Simulation summary

Compound, Space group, System, Functional, Cleavage energy [J/m^2]
PtSSe, R-3m, "sheet, 2 layers", optB88-vdW, 0.57
Mo1 S1 Te1, "Pmmn, no. 59", "nanosheet, 1-layer", r2SCAN+D3(BJ), 0.41
S2 Te1, "C2, no. 5", "nanosheet, 4-layer stack", r2SCAN+D3(BJ), 0.31
Sb6 Se2 Te7, "Cm, no. 8", "nanosheet, 2-layer stack", SevenNet-0+D3(BJ) (machine-learned potential), 0.43
Cl2 Ge1 Y2, "P-3m1, no. 164", "nanosheet, 2-layer stack", r2SCAN+D3(BJ), 0.23
Sb2SeTe2, P-1, "sheet, 1 layer", r2SCAN+D3(BJ), 0.32
Pt1 Se6 Sn2, "R-3, no. 148", "nanosheet, 1-layer", r2SCAN+rVV10, 0.28
I1 Si2 Te2, "P-1, no. 2", "nanosheet, 2-layer stack", HSE06+D3, 0.13